| formula | symmetry | case | theory | remark | result |
|---|---|---|---|---|---|
| AlIn2As2Sb | P3m1, No. 156 | - | MACE-MPA-0 (machine-learned potential) | without LO-TO splitting | highest phonon wavenumber at q = 0 (without LO–TO splitting) 286 cm⁻¹ |
| CoMn2Ti3 | P4/mmm, No. 123 | - | r2SCAN meta-GGA | - | nearest-neighbour Ti–Mn distance 2.56 Å; nearest-neighbour Ti–Co distance 2.59 Å |
| Ga2Rh3Li | Cmmm, No. 65 | Vac_{Ga}⁰, Ga-rich chemical potentials | r2SCAN meta-GGA | - | defect formation enthalpy ΔH_f 3.9 eV |
| PdPtIr3 | R3m, No. 160 | external pressure of 2.5 GPa | v2-sregTM | - | theoretical energy band gap 0.0 eV |